| Crystal | Symmetry | Method | Unit cell volume [Å³] | Number of formula units Z |
|---|---|---|---|---|
| InGaAsP | P1 | BEEF-vdW | 639.3 | 6 |
| LiMg$_{2}$AlSe$_{4}$ (lithium magnesium aluminum selenide) | I$\bar{4}$ | SevenNet-l3i5 (machine-learned potential) | 403.7 | 2 |